First-principles data

Ni9Se8 (Fm-3m)
functional: r2SCAN
plasma frequency ωp: 2.81 eV
RMS Fermi velocity: 2.76 ×10⁵ m/s
ρ0 × λ: 18.5 ×10⁻¹⁶ Ω m²
degree of spin polarization of the current: 42 %

Y3Zn3Al2 (Cmcm)
functional: r2SCAN
plasma frequency ωp: 2.84 eV
RMS Fermi velocity: 3.21 ×10⁵ m/s
ρ0 × λ: 22.1 ×10⁻¹⁶ Ω m²
ħω_p,min: 2.60 eV
maximum plasma frequency: 3.25 eV
ρλ product along the best axis: 17.5 ×10⁻¹⁶ Ω m²

InGa6 (P4/nbm)
functional: r2SCAN
plasma frequency ωp: 5.94 eV
RMS Fermi velocity: 8.11 ×10⁵ m/s
ρ0 × λ: 12.3 ×10⁻¹⁶ Ω m²
ħω_p,min: 5.84 eV
maximum plasma frequency: 5.98 eV
ρλ product along the best axis: 12.2 ×10⁻¹⁶ Ω m²

La2PtGa8 (P4/mmm)
functional: r2SCAN
plasma frequency ωp: 4.49 eV
RMS Fermi velocity: 6.81 ×10⁵ m/s
ρ0 × λ: 17.4 ×10⁻¹⁶ Ω m²
ħω_p,min: 2.93 eV
maximum plasma frequency: 5.10 eV
ρλ product along the best axis: 13.7 ×10⁻¹⁶ Ω m²

TiFeSb (Pnma)
functional: r2SCAN
plasma frequency ωp: 1.80 eV
RMS Fermi velocity: 2.46 ×10⁵ m/s
ρ0 × λ: 41.1 ×10⁻¹⁶ Ω m²
ħω_p,min: 1.53 eV
maximum plasma frequency: 1.98 eV
ρλ product along the best axis: 33.9 ×10⁻¹⁶ Ω m²

MnCoSi (P-62m)
functional: r2SCAN
plasma frequency ωp: 3.34 eV
RMS Fermi velocity: 3.00 ×10⁵ m/s
ρ0 × λ: 18.7 ×10⁻¹⁶ Ω m²
ħω_p,min: 3.26 eV
maximum plasma frequency: 3.49 eV
ρλ product along the best axis: 11.5 ×10⁻¹⁶ Ω m²

V2CrCoIr2Al2 (P-4m2)
functional: r2SCAN
plasma frequency ωp: 2.27 eV
RMS Fermi velocity: 2.58 ×10⁵ m/s
ρ0 × λ: 26.3 ×10⁻¹⁶ Ω m²
ħω_p,min: 2.06 eV
maximum plasma frequency: 2.37 eV
ρλ product along the best axis: 23.7 ×10⁻¹⁶ Ω m²

Sc4RhPt2Ag (R-3m)
functional: r2SCAN
plasma frequency ωp: 4.80 eV
RMS Fermi velocity: 5.84 ×10⁵ m/s
ρ0 × λ: 13.0 ×10⁻¹⁶ Ω m²
ħω_p,min: 4.61 eV
maximum plasma frequency: 4.89 eV
ρλ product along the best axis: 12.7 ×10⁻¹⁶ Ω m²

Au6Ga2Al (P-62m)
functional: r2SCAN
plasma frequency ωp: 6.82 eV
RMS Fermi velocity: 10.5 ×10⁵ m/s
ρ0 × λ: 11.8 ×10⁻¹⁶ Ω m²
ħω_p,min: 6.57 eV
maximum plasma frequency: 7.29 eV
ρλ product along the best axis: 10.8 ×10⁻¹⁶ Ω m²

Fe5IrPt2 (I4/mmm)
functional: r2SCAN
plasma frequency ωp: 5.50 eV
RMS Fermi velocity: 4.57 ×10⁵ m/s
ρ0 × λ: 10.6 ×10⁻¹⁶ Ω m²
ħω_p,min: 5.23 eV
maximum plasma frequency: 6.01 eV
ρλ product along the best axis: 9.96 ×10⁻¹⁶ Ω m²

Pd2Ag2AuIn2 (C2/m)
functional: r2SCAN
plasma frequency ωp: 6.64 eV
RMS Fermi velocity: 9.98 ×10⁵ m/s
ρ0 × λ: 11.5 ×10⁻¹⁶ Ω m²
ħω_p,min: 6.09 eV
maximum plasma frequency: 7.04 eV
ρλ product along the best axis: 10.2 ×10⁻¹⁶ Ω m²

Pd4AgZn15 (P4/mmm)
functional: r2SCAN
plasma frequency ωp: 7.69 eV
RMS Fermi velocity: 11.1 ×10⁵ m/s
ρ0 × λ: 9.55 ×10⁻¹⁶ Ω m²
ħω_p,min: 7.10 eV
maximum plasma frequency: 7.97 eV
ρλ product along the best axis: 9.04 ×10⁻¹⁶ Ω m²

Sr4AlSb4 (P4_2/nmc)
functional: r2SCAN+rVV10
plasma frequency ωp: 1.72 eV
RMS Fermi velocity: 2.69 ×10⁵ m/s
ρ0 × λ: 48.9 ×10⁻¹⁶ Ω m²
ħω_p,min: 1.63 eV
maximum plasma frequency: 1.76 eV
ρλ product along the best axis: 46.4 ×10⁻¹⁶ Ω m²

YbCrF5 (C2/c)
functional: r2SCAN+U
plasma frequency ωp: 0.65 eV
RMS Fermi velocity: 0.44 ×10⁵ m/s
ρ0 × λ: 105 ×10⁻¹⁶ Ω m²
ħω_p,min: 0.12 eV
maximum plasma frequency: 1.11 eV
ρλ product along the best axis: 46.8 ×10⁻¹⁶ Ω m²

Pt3Al2 (P-3m1)
functional: r2SCAN
plasma frequency ωp: 6.30 eV
RMS Fermi velocity: 5.90 ×10⁵ m/s
ρ0 × λ: 9.63 ×10⁻¹⁶ Ω m²
ħω_p,min: 6.18 eV
maximum plasma frequency: 6.35 eV
ρλ product along the best axis: 9.28 ×10⁻¹⁶ Ω m²

YHf2In4 (I4/mmm)
functional: r2SCAN
plasma frequency ωp: 3.68 eV
RMS Fermi velocity: 5.49 ×10⁵ m/s
ρ0 × λ: 20.7 ×10⁻¹⁶ Ω m²
ħω_p,min: 3.26 eV
maximum plasma frequency: 4.40 eV
ρλ product along the best axis: 15.2 ×10⁻¹⁶ Ω m²